First-principles data

* Be2S3Zn in Cmc2_1, no. 36, start: r²SCAN: G₀W₀@r2SCAN smallest direct quasiparticle gap from G0W0 on top of r2SCAN 5.58 eV, r2SCAN-based G0W0 direct–fundamental gap difference 0.17 eV